Simulation summary

Ti8Pd3Ag in P4/mmm by r2SCAN → DOS(EF) 0.61 per eV per atom